orthorhombic Hf2TiN (hafnium titanium nitride) (Cmmm, orthorhombic) was studied in PBEsol+DMFT, where its γ equals 6.700 mJ/(mol K²).
Within r2SCAN+rVV10, tetragonal Ba3InS4Cl (I4/mcm, tetragonal) is found to have a constant-volume heat capacity at 50 K of 91.8 J/(mol K), a constant-volume heat capacity at 100 K of 157.5 J/(mol K), a constant-volume heat capacity at 200 K of 199.8 J/(mol K), a constant-volume heat capacity at 298 K of 212.4 J/(mol K), a constant-volume heat capacity at 600 K of 221.4 J/(mol K) and a constant-volume heat capacity at 1000 K of 223.2 J/(mol K).
rhombohedral RaHfAs2 (radium hafnium arsenide) (R-3m, rhombohedral) was studied in r2SCAN+rVV10, where its hull distance equals 24 meV/atom, its cohesive energy E_c equals 4.79 eV/atom, its density of states at the Fermi energy equals 0.13 per eV per atom, its band value of the electronic specific heat coefficient equals 1.28 mJ/(mol K²), its D_calc equals 8.40 g/cm^3 and its energy of formation including the spin-orbit interaction equals -1.172 eV/atom.
Within r²SCAN, Pd8Ga2Bi (C2/m) is found to have a hull distance of 20 meV/atom, a cohesive energy E_c of 4.14 eV/atom, a density of states at the Fermi energy of 0.42 per eV per atom, a band value of the electronic specific heat coefficient of 10.8 mJ/(mol K²), a D_calc of 11.42 g/cm^3 and an energy of formation including the spin-orbit interaction of -0.410 eV/atom.